| formula | symmetry | method | result |
|---|---|---|---|
| PbSn4S5 | R-3m | TM | unit cell volume (hexagonal axes, Z = 3) 730.3 Å³; volume per atom 24.34 Å³ |
| UAsS | P4/nmm | PET-OMat-S (machine-learned potential) | unit cell volume 119.8 Å³; number of atoms in the cell 6 |
| HfSe | #109 | r2SCAN | unit cell volume (Z = 4) 154.8 Å³ |
| PtSiCSn | #156 | PBE | unit cell volume 133.5 Å³; number of formula units Z 2 |